| crystal | symmetry | theory | remark | mixing energy relative to Au8CuSn2 and Ag8CuSn2 in the C2/m structure [meV per atom] |
|---|---|---|---|---|
| monoclinic Sn2CuAu7Ag | Cm, monoclinic | WC | doubtful: it includes the strain energy of another functional's geometry | -8.029 |